First-principles data

Crystal, Space group, System, Method, Remark, Result
Sr6Te3SeS2, C2/m, -, r²SCAN+rVV10, -, me* (4° from [100]) 0.38 m₀; effective electron mass in the b direction 0.39 m₀; electron effective mass along a direction 4° from the reciprocal axis c* 0.40 m₀
ZnGa₂Te₄, "P4̄2m, tetragonal", -, r²SCAN+rVV10, -, average Bader volume per Zn atom 17.0 Å3; average Bader volume per Ga atom 18.2 Å3; average Bader volume per Te atom 39.0 Å3
RbK₃N₄F₂, "Cm, monoclinic", P = 15 GPa, DFT-HSE06, -, calculated VBM–CBM gap 0.00 eV
Li₂Ni₃AsO₈, "R3̄, rhombohedral", 300 K, r²SCAN+U, -, wavenumber below which modes carry 50% of the heat in a polycrystal with 100 nm grains 114 1/cm; wavenumber below which modes carry 90% of the heat in a polycrystal with 100 nm grains 254 1/cm
BaCu₄Ge₂, "Cmmm, orthorhombic", -, DFT-r2SCAN, -, number of 5p electrons per barium atom in filled states 6.0; DOS-weighted average of E − EF over occupied Ba 5p states -13.62 eV; number of 3d electrons per copper atom in filled states 9.7; DOS-weighted average of E − EF over occupied Cu 3d states -3.15 eV; number of 4s electrons per germanium atom in filled states 1.7; DOS-weighted average of E − EF over occupied Ge 4s states -8.50 eV
KTaO₃, "R3̄, rhombohedral", -, DFT-r2SCAN, doubtful, minimum optical phonon frequency ω_min at the Γ point (imaginary modes negative) 97.35 1/cm
C₁₂H₁₂O₄, "C2/m, monoclinic", -, r²SCAN+rVV10 shifted to the HSE06 gap, -, direct absorption edge (α = 1 μm⁻¹) 6.16 eV; calculated absorption threshold measured from the band-gap energy 0.13 eV; direct absorption edge (α = 10 μm⁻¹) 6.89 eV; absorption coefficient at 589 nm from direct transitions 0.00 per μm; maximum theoretical PV efficiency for a 0.5-micrometer-thick absorber (direct absorption only) 0.0 %
spinel CuFeRh₄S₈, -, -, DFT-r2SCAN, -, number of 3d electrons per copper atom in filled states 9.7; Cu 3d-band center vs. VBM (occupied states) -2.10 eV; number of 3d electrons per iron atom in filled states 6.3; Fe 3d-band center vs. VBM (occupied states) -3.81 eV; number of 4d electrons per rhodium atom in filled states 7.8; Rh 4d-band center vs. VBM (occupied states) -2.70 eV
Hf₂(CN₂)N₂, "P3̄m1, trigonal", electrons in the conduction band, r²SCAN+SOC, -, 900 K Seebeck coefficient when doped to 1e+18 carriers per cubic centimeter -699 uV/K; 900 K Seebeck coefficient when doped to 1e+19 carriers per cubic centimeter -501 uV/K; 900 K Seebeck coefficient when doped to 1e+20 carriers per cubic centimeter -303 uV/K; 900 K Seebeck coefficient when doped to 1e+21 carriers per cubic centimeter -115 uV/K
MgCdTe₂(112̄0) surface, "P3m1, trigonal", terminated by MgCdTe₂ over MgCdTe₂, r²SCAN+rVV10, -, surface energy 0.39 J m⁻²
VWIr₂, "Cmmm, orthorhombic", -, DFT-r2SCAN, -, calculated band gap with SOC 0.00 eV
Tl₂BiO₅, "C2/c, monoclinic", "uniaxial ε_[100] = -2.25%, ε⊥ = 0", DFT-PBEsol, -, calculated VBM–CBM gap 0.00 eV
Cs₃IO₅, "Cmcm, orthorhombic", -, DFT-r2SCAN, -, Pugh ratio (K/G) 2.12; longitudinal wave speed cL 3.07 km s⁻¹; transverse sound velocity 1.65 km s⁻¹; Debye-averaged speed of sound 1.85 km s⁻¹; characteristic Debye temperature Θ 196 K; lower limit of lattice thermal conductivity 0.45 W/m-K
Ru2CrGe, Fm-3m, at 600 K, DFT-r2SCAN, -, third-order force as a percentage of the second-order force for classical thermal displacements 16; percent of heat-carrying phonon scattering due to four-phonon processes 19; off-diagonal contribution to lattice thermal conductivity in percent 2
HgCd₃S₄, "P4̄3m, cubic", V_Hg, r²SCAN+rVV10 with HSE06 band edges, further charges may be stable, (4+/2+) charge transition level above the VBM 0.06 eV; (4+/2+) charge transition level below the CBM 1.61 eV; (2+/-) charge transition level above the VBM 0.55 eV; (2+/-) charge transition level below the CBM 1.11 eV; (-/2-) charge transition level above the VBM 0.80 eV; (-/2-) charge transition level below the CBM 0.87 eV
K₂CdBr₂F₂, "I4/mmm, tetragonal", -, r²SCAN+rVV10, -, principal component of the electric field gradient at the bromine site 16.6 ×10²¹ V/m²; asymmetry parameter of the electric field gradient at Br 0.00; Br quadrupolar coupling magnitude 124 MHz; highest-frequency Br NQR line 62.1 MHz; principal component of the electric field gradient at the fluorine site 7.32 ×10²¹ V/m²; asymmetry parameter of the electric field gradient at F 0.28
Ag₃PtF₇, "Cm, monoclinic", -, DFT-r2SCAN, -, ε∞ 3.66; ionic dielectric constant ε_ion 5.09; refr. index 1.91; Δn 0.095; below-bandgap Fresnel reflectance 0.098; electronic contribution to the polarizability 17.8 Å³ per formula unit
Ta₁₂Cu₃Ni, "I4/mmm, tetragonal", -, DFT-r2SCAN, -, cell volume per atom 16.4 Å3/atom
Ca₄Nb₂O₉, "P2₁/c, monoclinic", -, DFT-r2SCAN, -, wavenumber of the most intense infrared band 535 1/cm; IIR of the strongest band 1460 km/mol; ΣI_IR 17571 km/mol; highest LO frequency of the IR-active modes 802 1/cm
GaN, -, nearest-neighbor P_N–P_N pair, DFT-r2SCAN, -, metastable (2+/+) charge transition level above the VBM 0.19 eV; metastable (+/0) charge transition level above the VBM 0.39 eV
Ag₃PS₃, "R3c, rhombohedral", -, DFT-HSE06, -, calculated VBM–CBM gap 2.06 eV
InSbSe, "Cm, monoclinic", -, r²SCAN+rVV10, -, ΔE_hull 29 meV per atom; cohesive energy 3.12 eV per atom; density ρ 5.21 g/cm3; formation energy with SOC -0.406 eV per atom
TaNb₅S₆, "P3̄1m, trigonal", under biaxial strain of +3% in the (0001) plane, HISS, -, calculated VBM–CBM gap 0.00 eV
olivine-type Li₂ZnCl₄, -, -, DFT-r2SCAN, -, me* 0.58 m₀
Sr₂Rh₄Ge₃Sb, "P4̄m2, tetragonal", -, DFT-r2SCAN, -, imaginary part of the interband dielectric function at 0.5 eV 66; imaginary part of the interband dielectric function at 0.75 eV 47; imaginary part of the interband dielectric function at 1 eV 31; imaginary part of the interband dielectric function at 1.25 eV 30; imaginary part of the interband dielectric function at 1.5 eV 30; imaginary part of the interband dielectric function at 2 eV 11
Ca₃La₃(BO₃)₅, "P6₃mc, hexagonal", -, DFT-r2SCAN, -, ε∞ 3.42; ionic dielectric constant ε_ion 10.2; refr. index 1.85; Δn 0.022; below-bandgap Fresnel reflectance 0.089; electronic contribution to the polarizability 32.6 Å³ per formula unit
HoBi₂O₄Cl, "P4/mmm, tetragonal", -, r²SCAN+SOC, -, intrinsic carrier concentration ni at T = 900 K 1.8e+15 cm⁻³
Ag(NO₃)₂, "C2/c, monoclinic", -, r²SCAN+rVV10, -, energy separation to the next valence band of the same spin 0.17 eV
full-Heusler ScAu₂Al, -, -, DFT-r2SCAN, -, Au–Al nearest-neighbor distance 2.84 angstrom; Sc–Au nearest-neighbor distance 2.84 angstrom
NiIr₂(001) surface, "Immm, orthorhombic", terminated by Ir over Ir, DFT-r2SCAN, -, electron work function 5.37 eV
Na5IBr4, I4/mmm, -, r²SCAN+rVV10, -, me* (DOS) 0.33 m₀; Nc at 300 K 4.7e+18 cm⁻³; energy distance from the lowest conduction band to the next 1.02 eV; mh* 1.4 m₀; mh* (DOS) 9.7 m₀; valence-band effective DOS at 300 K 7.6e+20 cm⁻³
GeIr2O7, P21/c, -, r²SCAN+rVV10, -, magnetic moment per atom 0.00 μB/atom